According to optPBE-vdW, Rb2MnBr4 (space group Fmmm, #69) (-1% [001] uniaxial strain) has a magnetic moment of 0.00 μ_B/atom.

At the r2SCAN level, Zr2NiIr2CuAl2 (space group P-4m2) shows a magnitude of the Ni spin magnetic moment with spin-orbit coupling of 0.75 μ_B.

At the r2SCAN level, the (11-20) surface of TaFeB4 (space group P6/mmm) (7.7 Å film) (remark: doubtful: the cells may be in different spin or electronic states, so their differences needn't come from the stated change) shows an electronic density of states near the Fermi level (within about 0.2 eV) of 0.320 states/eV per atom.

At the r2SCAN level, Co2CuGe3 (space group C2/m, #12) shows a maximum on-site magnetic moment of 0.70 μ_B, a saturation magnetization of 0.00 T, a modulus of the electron spin polarization P(EF) of 0.00 % and a FM stabilisation energy against the most favourable competing order of -6 meV per magnetic atom.